Calculated properties

* ScAg4 (I4/m), (121)-oriented surface, terminated by ScAg4 over ScAg4: DFT-r2SCAN tensile surface stress averaged over directions 1.2 N/m
* CuPdOSe (P4/nmm), (110) surface, ending in half a plane of CuOSe over Pd: DFT-r2SCAN tensile surface stress averaged over directions 0.9 N/m
* AgAuS4 (P2/c), (102)-oriented surface, terminated by 2 S over AgAu: DFT-r2SCAN tensile surface stress averaged over directions 0.3 N/m
* NaNbO2F2 (P21/c), (100)-oriented surface, terminated by F over Na: DFT-r2SCAN tensile surface stress averaged over directions -0.2 N/m
* ordered Cd0.5Zn0.5Te (R3m), (11-20)-oriented surface, terminated by CdZnTe2 over CdZnTe2: r²SCAN+rVV10 tensile surface stress averaged over directions 0.4 N/m
* CoGa4 (Im-3m), (100) surface, ending in half a plane of Ga over Co: DFT-r2SCAN tensile surface stress averaged over directions -1.2 N/m
* SmRh3C (Pm-3m), (110) surface, ending in half a plane of Rh over SmRhC: DFT-r2SCAN tensile surface stress averaged over directions 2.2 N/m
* Ba3Sc2O6 (I4/mmm), (001) surface, ending in O over Ba: DFT-r2SCAN tensile surface stress averaged over directions 1.2 N/m
* inverse Heusler Fe2CoGa, (100)-oriented surface, terminated by a half-occupied layer of FeGa over FeCo: DFT-r2SCAN tensile surface stress averaged over directions 3.6 N/m
* MnSnSb2O8 (Cmmm), (010) surface, ending in 2 O over MnSnSb2O4: DFT-r2SCAN tensile surface stress averaged over directions 1.6 N/m
* Pd5Al3 (Pbam), (201)-oriented surface, terminated by PdAl over Pd: DFT-r2SCAN tensile surface stress averaged over directions 2.5 N/m
* ordered Hg0.25Zn0.75S (Pmn21), (110)-oriented surface, terminated by S over Zn and S: DFT-r2SCAN tensile surface stress averaged over directions 0.1 N/m
* TbAgAs2 (Pnma), (411)-oriented surface, terminated by As over As and Tb2Ag2As2: DFT-r2SCAN tensile surface stress averaged over directions 1.3 N/m
* Ti4Ta2C5 (C2/m), (10-1)-oriented surface, terminated by Ta over Ti4C5: DFT-r2SCAN tensile surface stress averaged over directions 3.5 N/m
* SmH3 (P-3c1), (10-11)-oriented surface, terminated by 2 H over H and Sm: DFT-r2SCAN (remark: 4f levels left out) tensile surface stress averaged over directions 0.7 N/m
* Y3Ag2Al7 (R-3m), (01-12)-oriented surface, terminated by AgAl2 over Y: DFT-r2SCAN tensile surface stress averaged over directions 2.0 N/m
* Chevrel-phase SrMo6S8, (10-11)-oriented surface, terminated by a half-occupied layer of Sr over S: DFT-r2SCAN tensile surface stress averaged over directions -0.1 N/m
* PuS (R-3m), (0001)-oriented surface, terminated by a half-occupied layer of S over Pu: DFT-r2SCAN tensile surface stress averaged over directions 0.0 N/m
* La5Au2 (C2/c), (100) surface, ending in half a plane of La over La and Au: DFT-r2SCAN tensile surface stress averaged over directions 1.1 N/m
* Sr2YbReO6 (Fm-3m), (110)-oriented surface, terminated by 2 O over Sr2YbReO2: DFT-r2SCAN tensile surface stress averaged over directions 0.7 N/m
* BaPt2S3 (P41212), (100)-oriented surface, terminated by Pt over S: DFT-r2SCAN tensile surface stress averaged over directions -0.1 N/m
* Sc8C2N3 (C2/m), (110)-oriented surface, terminated by 2 Sc over CN: DFT-r2SCAN tensile surface stress averaged over directions 1.1 N/m
* MgInBr3 (Pnma), (001)-oriented surface, terminated by Br over In: r²SCAN+rVV10 tensile surface stress averaged over directions 0.0 N/m
* Zr8N7 (C2/m), (100)-oriented surface, terminated by a half-occupied layer of N over 4 Zr: DFT-r2SCAN tensile surface stress averaged over directions 0.0 N/m
* Sr2(O2)F2 (C2/m), (001)-oriented surface, terminated by F over Sr: DFT-r2SCAN tensile surface stress averaged over directions 1.3 N/m
* ordered Cd0.5Zn0.5S (P-4m2), (112)-oriented surface, terminated by S over CdZn: DFT-r2SCAN tensile surface stress averaged over directions 0.1 N/m
* B2 NiSi, (100)-oriented surface, terminated by a half-occupied layer of Ni over Si: DFT-r2SCAN tensile surface stress averaged over directions -1.8 N/m
* K(NH3)2NH2 (C2221), (010)-oriented surface, terminated by 2 H over 2 N: r²SCAN+rVV10 tensile surface stress averaged over directions 0.3 N/m
* AlB2-type ScB2, (10-10)-oriented surface, terminated by a half-occupied layer of Sc over B: DFT-r2SCAN tensile surface stress averaged over directions 0.6 N/m
* Y2Ti3Si4 (P21/c), (010) surface, ending in YTi over Si: DFT-r2SCAN tensile surface stress averaged over directions 1.0 N/m
* TaCoB2 (Pnma), (001)-oriented surface, terminated by B over Ta: DFT-r2SCAN tensile surface stress averaged over directions 4.3 N/m
* K2SeBr6 (P4/mnc), (201)-oriented surface, terminated by a half-occupied layer of Br over a half-occupied layer of Br, a half-occupied layer of K2Br2, a half-occupied layer of Br, Se, a half-occupied layer of Br and K2Br2: r²SCAN+rVV10 tensile surface stress averaged over directions 0.1 N/m